First-principles data

PBEsol gives ordered GaAs0.5Sb0.5 (P3m1, No. 156) an entropy at 298.15 K of 72.84 J/(mol K).
PET-OMAD-S (machine-learned potential) gives T2-Al2MgC2 (P-3m1, No. 164) an entropy at 298.15 K of 72.15 J/(mol K).
r2SCAN gives TeO3 (R-3c) (at 4 GPa) an entropy at 298.15 K of 59.12 J/(mol K). As measured, TeO3 (R-3c) at ambient pressure has a standard entropy of 63.48 J/(mol K) (298 K).
LDA predicts that NiAs-type magnesium selenide (MgSe) has an entropy at 298.15 K of 63.20 J/(mol K). As measured, MgSe (rock salt, Fm-3m) has a standard entropy of 62.76 J/(mol K) (298 K).
PBEsol gives IrRh (R-3m) an entropy at 298.15 K of 66.44 J/(mol K).
PBEsol gives the Cu-Al compound Cu2Al3 (P-3m1, No. 164) an entropy at 298.15 K of 141.35 J/(mol K).
PBEsol gives the Pt-Al compound PtAl4 (I4/mmm, No. 139) an entropy at 298.15 K of 147.70 J/(mol K).
PBEsol gives NaNbO2 (sodium niobium oxide) (P63/mmc, No. 194) an entropy at 298.15 K of 67.84 J/(mol K).
PBEsol gives TiNiSi4 (R-3m) an entropy at 298.15 K of 129.18 J/(mol K).
PBEsol gives rutile magnesium difluoride (MgF2) (P42/mnm, No. 136) an entropy at 298.15 K of 57.66 J/(mol K). Experimentally, it has a standard entropy of 57.2 J/(mol K) (rutile, 298 K).
r2SCAN gives LaSF (P-6m2) an entropy at 298.15 K of 88.50 J/(mol K).
PBEsol predicts that CaAg2Se2 (P-3m1) has an entropy at 298.15 K of 216.35 J/(mol K).